Calculated properties

PBEsol gives Sr₂Cu₂ZnO₂S₂ [I4/mmm] an elastic shear modulus of 49 GPa and an E of 124 GPa. r²SCAN gives Ti₂Fe₂Rh₂InGa [P4̄m2] an elastic shear modulus of 64.8 GPa, an E of 171 GPa, a Poisson's ratio of 0.32, a density ρ of 8.58 g/cm^3, a bulk modulus of elasticity of 159 GPa and a universal anisotropic index of 1.1. r²SCAN gives the titanium molybdenum nitride Ti₃MoN₄ [Pm3̄m] an elastic shear modulus of 166 GPa and an E of 422 GPa. r²SCAN gives intermetallic Li₂AuBi [F4̄3m] an elastic shear modulus of 14.2 GPa, an E of 39.1 GPa, a Poisson's ratio of 0.38, a density ρ of 9.10 g/cm^3, a bulk modulus of elasticity of 53.3 GPa and a universal anisotropic index of 7.9.